monoclinic Tl2U2ZrSe6 (space group C2/m, monoclinic) was studied in r2SCAN+rVV10, where its zirconium 4d occupation number per atom equals 2.7, its selenium 4p occupation number per atom equals 4.5 and its DOS-weighted average of E − E_F over occupied Se 4p states equals -3.51 eV.
Within r2SCAN + SOC, negative charge carriers (e⁻) in trigonal Ca3ZnGe5O14 (space group P321, trigonal) is found to have a Seebeck coefficient α for a doping density of 1e+18/cm³ at 300 K of -374 μV/K, a Seebeck coefficient α for a doping density of 1e+19/cm³ at 300 K of -187 μV/K and a Seebeck coefficient α for a doping density of 1e+20/cm³ at 300 K of -55 μV/K.